Simulation summary

When C12H11NO3 (P-1) is calculated with r2SCAN+rVV10, the calculated VBM–CBM gap is 3.35 eV.